First-principles data

| Crystal | Symmetry | Method | Result |
|---|---|---|---|
| Hf₂ZrSiO₈ | I4̄m2 | DFT-r2SCAN | volume of the unit cell 287.1 Å³; number of atoms in the cell 24 |
| BaInAlTe4 | P4/nbm | DFT-PBEsol | volume of the unit cell 503.9 Å³; number of formula units Z 2 |